Calculated properties

DFT (LDA) gives NbW2 intermetallic (I4/mmm, No. 139) a unit cell volume of 96.02 Å³, a number of formula units Z of 2 and a volume per atom of 16.00 Å³. HSEsol predicts that β-gallium monosulfide has a unit cell volume of 176.9 Å³ and a number of formula units Z of 4.